r²SCAN with HSE06 band edges run on O20Sn9Ti (C2/m, monoclinic), Cl_O center, 4i site at (0.06, 0, 0.25), under the growth conditions most favorable for the defect (remark: further charges may be stable) finished: formation energy in the 0 charge state with the Fermi level at the valence band maximum = 2.35 eV